When Y2FeAlC (space group P4/mmm) is calculated with r2SCAN, the shortest Fe–C bond length is 1.88 Å, the shortest Y–C bond length is 2.50 Å and the shortest Y–Al bond length is 3.13 Å.

When VMnFe (space group P3m1) is calculated with r2SCAN, the net magnetization is 0.90 μB/atom.

We ran HSE06 on Nb substituting for Ti in Tl3TiOF5 (space group P1) (1 in 4) and found that its computed largest spacing between adjacent energy levels near the Fermi level is 3.171 eV, its computed energy gap between occupied and unoccupied states is 1.468 eV and its net spin magnetisation per cell is 1 μB.

When a missing magnesium atom in barium magnesium carbonate (space group R-3) is calculated with r2SCAN with HSE06 band edges, the unpaired electron number in the q = 0 state is 0.00, the unpaired electron number in the q = -1 state is 1 and the unpaired electron number in the q = -2 state is 0.00.

When the (411) surface plane of YNiSn3 (space group Pbcm) (nonmagnetic calculation) is calculated with r2SCAN, the work function Φ is 4.10 eV.

When C14H10N4O6S (space group P-1) is calculated with r2SCAN+rVV10, the hole effective mass m_h* at 22° to the [1−1−1] axis is 7.5 m_e, the hole effective mass m_h* at 19° to the [1−11] axis is 14 m_e and the hole effective mass m_h* at 17° to the [110] axis is 23 m_e.

When Si0.625Ge0.25Sn0.125/Ge on Ge(110) is calculated with HSE06+SOC, the E_c(Ge) - E_c(Si0.625Ge0.25Sn0.125) is 0.194 eV, the E_v(Si0.625Ge0.25Sn0.125) - E_v(Ge) is -0.305 eV, the computed energy gap of Si0.625Ge0.25Sn0.125 is 0.828 eV and the computed energy gap of Ge is 0.716 eV.

We ran r2SCAN on Ni5RuPt4 (space group P4/mmm) and found that its nickel 3d occupation number per atom is 8.7, its Ni 3d-band center vs. E_F (occupied states) is -2.03 eV, its ruthenium 4d occupation number per atom is 7.2, its Ru 4d-band center vs. E_F (occupied states) is -3.18 eV, its platinum 5d occupation number per atom is 9.0 and its Pt 5d-band center vs. E_F (occupied states) is -3.76 eV.

We ran r2SCAN on Nb4FeCo (space group I422) and found that its Fermi-level DOS projected onto Nb 4d orbitals (per eV per Nb atom) is 0.77, its Fermi-level DOS projected onto Fe 3d orbitals (per eV per Fe atom) is 0.65 and its Fermi-level DOS projected onto Co 3d orbitals (per eV per Co atom) is 0.63.

We ran r2SCAN on ZrZn2 (space group P63/mmc) and found that its absorptive part of the interband relative permittivity at 0.5 eV is 57, its absorptive part of the interband relative permittivity at 0.75 eV is 46, its absorptive part of the interband relative permittivity at 1 eV is 41, its absorptive part of the interband relative permittivity at 1.25 eV is 27, its absorptive part of the interband relative permittivity at 1.5 eV is 22 and its absorptive part of the interband relative permittivity at 2 eV is 15.

When Ti2Pt9Sn (space group P4/mmm) is calculated with PBEsol, the bulk modulus K is 250 GPa.

When ZnAlON (space group P41212) is calculated with r2SCANh, the heat of formation is -1.54 eV/atom.

When a fluorine-on-carbon substitution in boron carbide (space group Cm) (2a position with (x, y, z) = (0.82, 0, 0.7)) is calculated with DD-RSH-CAM (remark: further charges may be stable), the ε(+3/+1) − E_v is 0.05 eV, the E_c − ε(+3/+1) is 3.97 eV, the ε(+1/-1) − E_v is 1.93 eV and the E_c − ε(+1/-1) is 2.10 eV.

We ran r2SCAN+rVV10 on AcAgS2 (space group P-421m) and found that its hull distance is 94 meV/atom, its cohesive energy E_c is 4.88 eV/atom, its ρ is 6.19 g/cm3 and its ΔE_f with SOC is -1.588 eV/atom.

We ran r2SCAN+SOC on holes in the valence band of Sr2CuInO3S (space group P4/nmm) (remark: The undoped crystal's own electrons and holes change the coefficient by 10 μV/K or more up to 10¹⁸ per cm³ at 900 K, and the second set's often at heavier doping and lower temperature too. Those values hang on the gap, and on giving electrons and holes the same relaxation time. r2SCAN usually makes a gap too narrow. HSE06 gives these bands a gap of 2.00 eV) and found that its maximum power factor per unit relaxation time (PF/τ) at 300 K is 8.4 ×10¹⁰ W/(m K² s), its maximum power factor per unit relaxation time (PF/τ) at 600 K is 16 ×10¹⁰ W/(m K² s) and its maximum power factor per unit relaxation time (PF/τ) at 900 K is 21 ×10¹⁰ W/(m K² s).

We ran r2SCAN on AgGa3Al4 (space group Imm2) and found that its ⟨q_Bader⟩(Ag) is -0.95 e, its ⟨q_Bader⟩(Ga) is -0.58 e and its ⟨q_Bader⟩(Al) is 0.68 e.